{"formula": "C18H22CuN4O8S2", "sg": "P-1", "xc": "r2SCAN+rVV10", "pressure derivative of the band gap [meV/GPa]": -128, "calculated change in band gap per unit volumetric strain [eV]": 2.32, "calculated V(∂Eg^dir/∂V) [eV]": 1.55, "incompressibility K [GPa]": 18.1}
{"formula": "CeSiO4", "sg": "No. 141", "case": "p-type transport", "xc": "HSE06+SOC", "peak relaxation-time-normalized power factor at 300 K [×10¹⁰ W/(m K² s)]": 35, "peak relaxation-time-normalized power factor at 600 K [×10¹⁰ W/(m K² s)]": 64, "peak relaxation-time-normalized power factor at 900 K [×10¹⁰ W/(m K² s)]": 81}
{"formula": "SbSBr", "sg": "No. 62", "xc": "r2SCAN+rVV10", "spontaneous electric polarisation (Ps) [μC/cm²]": 0.0, "experiment": "SbSBr (ferroelectric phase II): spontaneous polarisation = 7.5 μC/cm² (approximate)"}
{"formula": "ordered HfS1.25Te0.75", "sg": "No. 6", "xc": "r2SCAN+D3(BJ)", "formation energy per atom [eV per atom]": -1.54}
{"formula": "KBeGaCl4", "sg": "No. 11", "xc": "r2SCAN+rVV10", "mean K Bader volume [Å3]": 20.2, "mean Be Bader volume [Å3]": 1.8, "mean Ga Bader volume [Å3]": 25.5, "mean Cl Bader volume [Å3]": 31.2}
{"formula": "Al2SeF4", "sg": "No. 12", "xc": "r2SCAN+rVV10", "average volume per atom [Å³/atom]": 15.8}
{"formula": "BaLa8CoSi6O26", "sg": "No. 143", "case": "point defect Cu_{i}", "xc": "r2SCAN+U", "change in cell volume induced by one extra copper atom [Å3]": 20.0, "change in total cell magnetisation on addition of one copper atom [Bohr magnetons]": -1}
{"formula": "ordered K0.5Na0.5S", "sg": "No. 194", "xc": "r2SCAN+rVV10", "modulus of rigidity (G) [GPa]": 14, "Young's modulus (Y) [GPa]": 35}
{"formula": "Y4Ru3Cu", "sg": "No. 123", "xc": "r2SCAN", "Fermi-level density of states [per eV per atom]": 0.42}
{"formula": "RbKPtSe2", "sg": "Imm2", "xc": "HSE06", "calculated Eg^dir [eV]": 2.66, "calculated band gap including spin-orbit coupling [eV]": 2.02, "calculated smallest direct gap including spin–orbit coupling (SOC) [eV]": 2.54}
{"formula": "ordered Zr0.8Ti0.2O", "sg": "No. 12", "xc": "PBEsol+DMFT", "largest long-lived d-shell local moment in the paramagnetic state [Bohr magnetons]": 0.133, "largest unscreened (instantaneous) d-shell local moment [Bohr magnetons]": 1.431, "quasi-particle mass in units of the bare band mass": 1.066}
{"formula": "YHfAl4", "sg": "No. 216", "xc": "r2SCAN", "elastic modulus c11 [GPa]": 233, "elastic modulus c12 [GPa]": 40.3, "elastic modulus c44 [GPa]": 79.1}
{"formula": "SrCaCdF6", "sg": "No. 163", "xc": "r2SCAN", "distance to the convex hull [meV/atom]": 99, "atomization energy per atom [eV per atom]": 4.70, "crystal density [g/cm3]": 3.90}
{"formula": "AgAlSnS4", "sg": "No. 74", "case": "conduction electrons", "xc": "r2SCAN+SOC", "remark": "The undoped crystal's own electrons and holes change the coefficient by 10 μV/K or more up to 10¹⁸ per cm³ at 900 K, and the second set's often at heavier doping and lower temperature too. Those values hang on the gap, and on giving electrons and holes the same relaxation time. r2SCAN usually makes a gap too narrow. HSE06 gives these bands a gap of 1.41 eV", "(S²σ/τ)_max at T = 300 K subject to abs(S) ≥ 100 μV/K [×10¹⁰ W/(m K² s)]": 1.9, "(S²σ/τ)_max at T = 600 K subject to abs(S) ≥ 100 μV/K [×10¹⁰ W/(m K² s)]": 5.1, "(S²σ/τ)_max at T = 900 K subject to abs(S) ≥ 100 μV/K [×10¹⁰ W/(m K² s)]": 28}
{"formula": "bayerite (Al(OH)3)", "xc": "HSE06", "calculated electronic band gap [eV]": 7.59}
{"formula": "MoFe2Ni9", "sg": "P4/mmm", "xc": "r2SCAN", "Mo 4d PDOS per atom integrated over occupied states": 5.4, "barycentre of the filled part of the Mo 4d band referenced to the Fermi energy [eV]": -3.67, "Fe 3d PDOS per atom integrated over occupied states": 6.5, "barycentre of the filled part of the Fe 3d band referenced to the Fermi energy [eV]": -3.93, "Ni 3d PDOS per atom integrated over occupied states": 8.8, "barycentre of the filled part of the Ni 3d band referenced to the Fermi energy [eV]": -2.47}